CaNi6Sn6 [Immm] by DFT-r2SCAN → N(E_F) with SOC 0.59 per eV per atom